1. LaMnRuC2 (lanthanum manganese ruthenium carbide) [I-4m2]: DFT-r2SCAN volume-specific absorption cross-section σ_abs/V of a small sphere in H₂O (400–700 nm) 16 μm²/μm³, volume-specific absorption cross-section σ_abs/V of a small sphere in H₂O (700–1350 nm) 4.8 μm²/μm³
2. Ca2CoAuN (calcium cobalt gold nitride) [P4/mmm]: DFT-r2SCAN volume-specific absorption cross-section σ_abs/V of a small sphere in H₂O (400–700 nm) 23 μm²/μm³, volume-specific absorption cross-section σ_abs/V of a small sphere in H₂O (700–1350 nm) 10 μm²/μm³
3. Ca-Zn-Al compound CaZn4Al2 [I4/mmm]: DFT-r2SCAN volume-specific absorption cross-section σ_abs/V of a small sphere in H₂O (400–700 nm) 8.3 μm²/μm³, volume-specific absorption cross-section σ_abs/V of a small sphere in H₂O (700–1350 nm) 2.7 μm²/μm³
4. Au-In compound Au2In3 [P6_3/mmc]: DFT-r2SCAN volume-specific absorption cross-section σ_abs/V of a small sphere in H₂O (400–700 nm) 9.9 μm²/μm³, volume-specific absorption cross-section σ_abs/V of a small sphere in H₂O (700–1350 nm) 3.2 μm²/μm³
5. Ca-Pd-Ag compound CaPd6Ag6 [Immm]: DFT-r2SCAN volume-specific absorption cross-section σ_abs/V of a small sphere in H₂O (400–700 nm) 23 μm²/μm³, volume-specific absorption cross-section σ_abs/V of a small sphere in H₂O (700–1350 nm) 5.6 μm²/μm³
6. Ti-Co-Zn compound Ti2Co3Zn [P4/mmm]: DFT-r2SCAN volume-specific absorption cross-section σ_abs/V of a small sphere in H₂O (400–700 nm) 8.6 μm²/μm³, volume-specific absorption cross-section σ_abs/V of a small sphere in H₂O (700–1350 nm) 3.9 μm²/μm³
7. Pa3P4 (protactinium phosphide) [I-43d]: DFT-r2SCAN volume-specific absorption cross-section σ_abs/V of a small sphere in H₂O (400–700 nm) 10 μm²/μm³, volume-specific absorption cross-section σ_abs/V of a small sphere in H₂O (700–1350 nm) 5.4 μm²/μm³
8. Y-Mg-Ni compound YMg2Ni2 [I4/mmm]: DFT-r2SCAN volume-specific absorption cross-section σ_abs/V of a small sphere in H₂O (400–700 nm) 17 μm²/μm³, volume-specific absorption cross-section σ_abs/V of a small sphere in H₂O (700–1350 nm) 4.9 μm²/μm³